trigonal HNaPRb in P3m1 was studied in HSE, where its calculated least direct gap equals 2.16 eV and its calculated band gap with spin-orbit coupling equals 1.89 eV.